First-principles data

| crystal | symmetry | functional | result |
|---|---|---|---|
| Zn15Ag2Sc2 | R-3m | r2SCAN | nearest neighbours (Zn–Zn) 2.48 Å; nearest neighbours (Ag–Zn) 2.66 Å; nearest neighbours (Sc–Ag) 3.02 Å |
| Y2ErLi3Se6 | C2/m | r2SCAN | nearest neighbours (Er–Se) 2.83 Å; nearest neighbours (Li–Se) 2.83 Å; nearest neighbours (Y–Se) 2.86 Å |